When Lu2CrH6 [Fm-3m] is calculated with DFT-r2SCAN, the electron effective mass is 0.49 m_e.
We ran r2SCAN+rVV10 with HSE06 band edges on As on Se's site in CdSe [P63mc] (site 2a at 0 0 0.19) (remark: further charges may be stable) and found that its unpaired electrons (charge 0) is 1 and its unpaired electrons (charge -1) is 0.00.
We ran r2SCAN+rVV10 on monolayer ZrS3 on NbC(100) and found that its unrelaxed work of separation is 0.685 J/m², its spacing is 3.007 Å, its work function of the contact is 3.723 eV and its change of vacuum level on adding the sheet is 0.968 eV.
We ran r2SCAN+rVV10 shifted to the HSE06 gap on Cs3KBr4 [Cmmm] and found that its refractive index at long wavelengths is 1.62, its electronic permittivity is 2.62, its refractive index at 589 nm is 1.64, its birefringence at long wavelengths is 0.001, its birefringence at 589 nm is 0.002 and its Abbe number is 38.